Simulation summary

[HSE06] 4H-SiC, Al dopant on a Si site complexed with a vacant C site (remark: shallow levels aren't counted): highest thermodynamically stable charge state = 1 e, q_min (most negative stable charge) = -2 e